Crystal  Symmetry  Case  Theory  Remark  Result
As3 Sb4 Se1  Pm, monoclinic  -  r²SCAN+rVV10  -  CIELAB lightness L* 89; CIELAB a* 0.00; colour coordinate b* 0.00; CIELAB chroma C* 1
Ag2 Hg1 I4  P-42m, tetragonal  V_I  DFT-HSE06  -  (+/-) CTL above the VBM 1.19 eV; (+/-) CTL below the CBM 0.84 eV
Ag1 Ca2 O6 Ta1  P21/m, monoclinic  -  r²SCAN shifted to the HSE06 gap  -  principal refractive index at 589 nm (axis inclined 23° to c) 2.48; n (E ∥ b, λ = 589 nm) 3.15; refractive index at 589 nm in a direction 35° from the a axis 4.14
T′-La2PdO4  I4/mmm, tetragonal  -  DFT-r2SCAN  -  reflection dip wavelength λ_dip 650 nm; R_min at the reflectivity dip 12 %
Rb2Al3  I4/mmm  -  MACE-MPA-0 (machine-learned potential)  -  ΔH_f 0.1 eV atom⁻¹
Ga4 O8 Sn1  C2/m, monoclinic  Al_i  the study of a defect (r²SCAN, against HSE06's band edges)  -  defect formation enthalpy at mid-gap E_F under the growth conditions most favourable to the defect 0.02 eV; energy to form the interstitial from its elemental reservoir at a mid-gap Fermi level -4.05 eV
4H-SiC  -  Be_Si-F_i associate  DFT-HSE06  Be_Si–F_i can rearrange into a lower defect  binding energy of the complex (isolated defects minus complex) for Be_Si (q = -1) + F_i (q = +1) -> (Be_Si-F_i) (q = 0) 2.73 eV; binding energy of the complex (isolated defects minus complex) for Be_Si (q = -2) + F_i (q = +1) -> (Be_Si-F_i) (q = -1) 2.86 eV; binding energy of the complex (isolated defects minus complex) for Be_Si (q = -2) + F_i (q = -1) -> (Be_Si-F_i) (q = -3) -0.90 eV
S4 Sc1 Y4  I4/m, tetragonal  -  DFT-r2SCAN  -  V_zz at the Y nucleus 0.10 ×10²¹ V/m²; asymmetry parameter η of the Y EFG tensor 0.41; V_zz at the Sc nucleus 0.89 ×10²¹ V/m²; asymmetry parameter η of the Sc EFG tensor 0.00; abs(C_Q) for Sc 4.74 MHz; highest ν_NQR(Sc) 1.02 MHz
Fe2Ru3Ge  R-3m  -  DFT-r2SCAN  -  shear modulus 37 GPa; modulus of elasticity 105 GPa
Ga4 Pd3 Rh1 Y2  P-4m2, tetragonal  -  DFT-r2SCAN  -  DOS at E_F 0.57 per eV per atom
B1 Ni2 Rh1 Sc1  P4/mmm, tetragonal  -  DFT-r2SCAN  -  DOS at E_F 0.65 per eV per atom
Li5 O6 Os1  C2/m, monoclinic  -  r²SCAN shifted to the HSE06 gap  -  static index of refraction (electronic only) 2.83; high-frequency dielectric constant 8.02; double refraction at long wavelengths 0.741; birefringence at 589 nm 2.214; optical absorption edge at 1 μm⁻¹ (direct transitions only) 1.46 eV; calculated offset of the absorption onset above the band gap 0.09 eV
Th3P4-type La3Se4  -  -  r²SCAN+rVV10  -  ħω_p (intraband, unscreened) 2.07 eV; first (lowest) plasmon energy 10.30 eV; total solar absorptance of an opaque surface 73 %; luminous transmittance of a 10 nm thick film 74 %; interband ε_2 averaged over 800–2500 nm 5.0
Ba3 La1  Fm-3m, cubic  -  PET-OMat-S (machine-learned potential)  -  atomic volume 55 Å³ per atom
La2 Si2 Y1  P4/mbm, tetragonal  -  DFT-r2SCAN  -  optical reflectivity R at 450 nm 42 %; optical reflectivity R at 550 nm 51 %; optical reflectivity R at 633 nm 49 %; optical reflectivity R at 650 nm 49 %
Li3WO4(OH)  P-1  ion: Li, by: vacancy, directions: 1  r²SCAN (on a learned potential's structures, which DFT didn't relax again where its forces were small, with any size correction from that potential's own relaxations)  -  diffusion barrier of lithium vacancies along the easiest route 0.54 eV
Al1 Co1 Cu1 Ir1  F-43m, cubic  -  DFT-PBEsol  -  ΔH_f -0.2 eV atom⁻¹
CaRhIrAs2  I-4m2  -  DFT-r2SCAN  -  CIELAB lightness L* 73; CIELAB a* 1; colour coordinate b* 3; CIELAB chroma C* 3
ZrRhAuZn  I-4m2  -  DFT-r2SCAN  -  absorption cross section per unit volume of a small sphere in water from 400 to 700 nm 11 μm²/μm³; absorption cross section per unit volume of a small sphere in water from 700 to 1350 nm 3.8 μm²/μm³
aluminum nitride (11-20) [P63mc] on top of tellurium trioxide (01-12) [R-3c], lattice match 2  -  -  r²SCAN+rVV10 with HSE06 band edges  -  VBO (AlN relative to TeO3) 1.52 eV; CBO (AlN relative to TeO3) 4.02 eV
Ni1 Pt4 Ta1  Cmmm, orthorhombic  -  DFT-r2SCAN  -  shear modulus 90.7 GPa; modulus of elasticity 243 GPa; lateral contraction ratio ν 0.34; mass density 19 g/cc; bulk modulus 257 GPa; elastic anisotropy (universal index) 0.49
Ge1 O4 Ti1(100)  C2/m, monoclinic  4.7 Å slab  DFT-HSE06  -  surface formation energy 1.3 J m⁻²
Mg2SbS  R-3m  -  DFT-r2SCAN  -  absorption cross section per unit volume of a small sphere in water from 400 to 700 nm 30 μm²/μm³; absorption cross section per unit volume of a small sphere in water from 700 to 1350 nm 6.3 μm²/μm³
Bi3 Na25 O18  P-3, trigonal  -  Meep, on r²SCAN+rVV10 with the gap of HSE06  -  wire-grid polarizer extinction ratio at 248 nm 8.0 dB; wire-grid polarizer transmittance at 248 nm 65 %